{"formula": "ZrSnSe4", "sg": "Cmc21", "xc": "DFT-HSE06", "computed electronic band gap of a single layer [eV]": 1.46}